First-principles data

SrFePt (space group Imma); GGA-PBE (remark: another spin order may be lower); magnetic moment: 2.62 μB per formula unit